{"formula": "cubic cadmium selenide (110)/tetragonal silver gallium sulfide (101) interface", "xc": "r2SCAN+rVV10 with HSE06 band edges", "VBM of CdSe relative to AgGaS2 [eV]": 0.120, "CBM of CdSe relative to AgGaS2 [eV]": -0.761}
{"formula": "Pt2Ni3La", "sg": "Cmmm", "xc": "DFT (r2SCAN)", "elastic modulus c11 [GPa]": 280, "elastic modulus c12 [GPa]": 114, "elastic modulus c13 [GPa]": 110, "elastic modulus c22 [GPa]": 256, "elastic modulus c23 [GPa]": 114, "elastic modulus c33 [GPa]": 304}
{"formula": "PdRh2Si2", "sg": "P4/mbm", "xc": "r2SCAN+D3(BJ)-ATM", "remark": "doubtful: it includes the strain energy of another functional's geometry", "ΔEf [eV per atom]": -0.77}
{"formula": "HfCe3Tl3S8", "sg": "R-3m", "xc": "r2SCAN+rVV10", "V/N [Å³/atom]": 28.6}